DFT results

1. V4AuC2As (#187): DFT-r2SCAN log-log slope of magnetic moment versus volume 7.91, bulk modulus −V(∂P/∂V) 202 GPa
2. Sr2Pd7 (#166): DFT-r2SCAN log-log slope of magnetic moment versus volume 2.94, bulk modulus −V(∂P/∂V) 108 GPa
3. GdCo9Si4 (#140): DFT-r2SCAN log-log slope of magnetic moment versus volume 0.53, bulk modulus −V(∂P/∂V) 198 GPa
4. Sc2Fe2In (C2/m): DFT-r2SCAN log-log slope of magnetic moment versus volume 0.69, bulk modulus −V(∂P/∂V) 85.3 GPa
5. VPd6Al (#123): DFT-r2SCAN log-log slope of magnetic moment versus volume 1.93, bulk modulus −V(∂P/∂V) 186 GPa
6. Sr5Si2Bi (#140): DFT-r2SCAN log-log slope of magnetic moment versus volume -0.32, bulk modulus −V(∂P/∂V) 33.7 GPa
7. V4MoRu3 (#47): DFT-r2SCAN log-log slope of magnetic moment versus volume 6.36, bulk modulus −V(∂P/∂V) 253 GPa
8. TiV2Te6 (#2): r2SCAN+rVV10 log-log slope of magnetic moment versus volume 0.34, bulk modulus −V(∂P/∂V) 27.7 GPa
9. YHf2Sn (Cmcm): DFT-r2SCAN log-log slope of magnetic moment versus volume -0.11, bulk modulus −V(∂P/∂V) 85.0 GPa
10. Mn3CoSi4 (#146): DFT-r2SCAN log-log slope of magnetic moment versus volume 1.20, bulk modulus −V(∂P/∂V) 184 GPa
11. Ba2MgZn4Al3 (#115): DFT-r2SCAN log-log slope of magnetic moment versus volume -0.64, bulk modulus −V(∂P/∂V) 48.0 GPa
12. Fe2CoSnC (Cmmm): DFT-r2SCAN log-log slope of magnetic moment versus volume 1.29, bulk modulus −V(∂P/∂V) 170 GPa
13. ZrTi4In (Cmmm): DFT-r2SCAN log-log slope of magnetic moment versus volume 5.70, bulk modulus −V(∂P/∂V) 99.5 GPa
14. Tl2Ba2CaCu2O8 (I4/mmm): DFT-r2SCAN log-log slope of magnetic moment versus volume 1.97, bulk modulus −V(∂P/∂V) 91.4 GPa; vs lab value: bulk modulus 120 GPa (adiabatic)
15. CaY3 (#187): DFT-r2SCAN log-log slope of magnetic moment versus volume -0.04, bulk modulus −V(∂P/∂V) 33.5 GPa
16. Cr2CoIr5 (Amm2): DFT-r2SCAN log-log slope of magnetic moment versus volume 3.25, bulk modulus −V(∂P/∂V) 246 GPa